Simulation summary

HSEsol predicts that InLi₃K₂Te₄ (space group No. 164) has a calculated lowest direct bandgap of 1.84 eV, a calculated E_g (with SOC) of 1.56 eV, a crystallographic density D_x of 3.94 g/cm3 and a formation energy with respect to competing phases of -10 meV atom⁻¹.

r²SCAN0 gives ABW-type AlCsSiO₄ a calculated lowest direct bandgap of 7.56 eV, a crystallographic density D_x of 3.70 g/cm3 and a formation energy with respect to competing phases of -54 meV atom⁻¹.

HSE06+D3 gives silicon disulfide (space group No. 146) a calculated lowest direct bandgap of 4.16 eV, a crystallographic density D_x of 2.21 g/cm3 and a formation energy with respect to competing phases of 46 meV atom⁻¹. In experiments on SiS2 (orthorhombic, Ibam), the density is 2.02 g/cm³.

HSE06 gives BiHgCs (space group No. 63) a calculated lowest direct bandgap of 1.04 eV.

HSE06 gives LiAs₂F₇ (space group No. 8) a calculated lowest direct bandgap of 6.87 eV.

HSE06 predicts that Hf₂I₃Br (space group No. 11) has a calculated lowest direct bandgap of 0.93 eV.

r²SCANh gives BaZnC₂O₆ (space group No. 148) a calculated lowest direct bandgap of 5.59 eV, a crystallographic density D_x of 4.34 g/cm3 and a formation energy with respect to competing phases of 25 meV atom⁻¹.

HSE06 predicts that titanite-type CaGe2O5 (space group C2/c) has a calculated lowest direct bandgap of 4.66 eV.